Simulation summary

formula; symmetry; functional; C46 [GPa]
AgAuSe; P2_1; r²SCAN+rVV10; 3.7